Simulation summary

We ran DFT-r2SCAN on orthorhombic LaMgInSn in Pmmm, No. 47 and found that its computed SOC-corrected band gap is 0.00 eV. We ran DFT-r2SCAN on Pd6ZnSb in P4/mmm and found that its computed SOC-corrected band gap is 0.00 eV.